Simulation summary

Calculations on inverse spinel Fe₂TiO₄ (Imma) with r2SCAN0 yield a net magnetic moment of 0.00 μB per formula unit.

With r2SCAN+rVV10, we obtain for MoVS2Se2 (P-6m2) a net magnetic moment of 1.00 μB per formula unit.

Calculations on Mn5Ge3 (P63/mcm) with r²SCAN yield a net magnetic moment of 15.4 μB per formula unit.

Calculations on magnesium nickel arsenide (MgNi₅As₄) (P-1) with r2SCAN+rVV10 yield a net magnetic moment of 0.00 μB per formula unit.